Simulation summary

1. Rb2CeBr6 (P2_1/c, #14): r²SCAN+rVV10 formation energy -1.9 eV per atom